Crystal & Space group & Functional & Remark & Result \\
\hline
half-Heusler AsCdNa & - & AM05 & - & conventional cell volume (Z = 4) 279.8 Å³ \\
BaCa7S12Zn4 & Pm & GGA-PBEsol & - & conventional cell volume 516.7 Å³; number of atoms in the cell 24 \\
Al2Ir2MgNiZr3 & Amm2 & r²SCAN & - & cell volume V 310.5 Å³; number of atoms in the cell 18 \\
BiSe2 (bismuth diselenide) & P-1 & rVV10 & - & cell volume V (Z = 2) 184.3 Å³ \\
H3RbZn & Pm-3m & DFT-LDA & - & unit-cell volume 56.36 Å³; number of atoms in the cell 5 \\
FN2Rb2 & C2/m & optPBE-vdW & - & conventional cell volume (10 atoms) 222.3 Å³ \\
Ga3O7P & R3m & SevenNet-0 (machine-learned potential) & - & unit-cell volume (hexagonal axes, 33 atoms) 379.2 Å³ \\
B2GaNP2 & P3m1 & PET-OMAD-S (machine-learned potential) & - & unit cell volume 69.94 Å³; number of atoms in the cell 6 \\
Ga6SSeTe4 & Cm & rVV10 & - & unit-cell volume (24 atoms) 696.4 Å³ \\
Al9NbTaTi & Fmm2 & GGA-PBEsol & - & volume of the conventional unit cell 749.2 Å³; number of formula units Z 4; volume per atom 15.61 Å³ \\
C5Ge2Si3 & P3m1 & GGA-PBE & - & cell volume 111.8 Å³; number of formula units Z 1 \\
Fe3Cu3Sb2As & P-6 & HSE & not the ground state & volume of the unit cell (9 atoms) 151.3 Å³ \\
CLu5Se4 & I4/m & r2SCAN+SOC & - & conventional cell volume (Z = 2) 415.7 Å³ \\
Ge5Rh10Sn & Pm & r²SCAN & - & unit cell volume 230.7 Å³; number of formula units Z 1; volume per atom 14.42 Å³ \\
B2 RuAl & Pm-3m & GGA-PBEsol & - & unit cell volume 26.49 Å³; number of formula units Z 1 \\
BaPbSn2O6 & P4/mmm & r²SCAN & - & volume of the conventional unit cell (Z = 1) 138.7 Å³ \\